Simulation summary

monolayer W0.5Mo0.5Se2 stacked on monolayer MgAl2Se4
functional: r2SCAN+rVV10
adhesion energy: 14.25 meV Å⁻²
interlayer spacing: 3.509 Å
interfacial dipole shift: 0.097 eV

SnSe2 on MoS2
functional: r2SCAN+rVV10
adhesion energy: 15.2 meV Å⁻²
interlayer spacing: 3.44 Å
interfacial dipole shift: -0.0368 eV

monolayer CdCl2 stacked on monolayer CdPSe3
functional: r2SCAN+rVV10
adhesion energy: 10.1 meV Å⁻²
interlayer spacing: 3.47 Å
interfacial dipole shift: -0.0765 eV

Sb2Te3 on BiOI
functional: r2SCAN+rVV10
adhesion energy: 12.64 meV Å⁻²
interlayer spacing: 3.727 Å
interfacial dipole shift: 0.074 eV

SnS on PbFI
functional: r2SCAN+rVV10
adhesion energy: 13.06 meV Å⁻²
interlayer spacing: 3.602 Å
interfacial dipole shift: 0.141 eV

monolayer phosphorene stacked on monolayer In2Se3-tet
functional: r2SCAN+rVV10
adhesion energy: 15.0 meV Å⁻²
interlayer spacing: 3.49 Å
interfacial dipole shift: 0.0536 eV

monolayer PtO2 stacked on monolayer MoTe2
functional: r2SCAN+rVV10
adhesion energy: 18.1 meV Å⁻²
interlayer spacing: 3.13 Å

monolayer SnS2 stacked on monolayer MoSi2N4
functional: r2SCAN+rVV10
adhesion energy: 16.1 meV Å⁻²
interlayer spacing: 3.34 Å
interfacial dipole shift: 0.0982 eV

PdS2 on MoTe2
functional: r2SCAN+rVV10
adhesion energy: 16.69 meV Å⁻²
interlayer spacing: 3.469 Å
interfacial dipole shift: 0.046 eV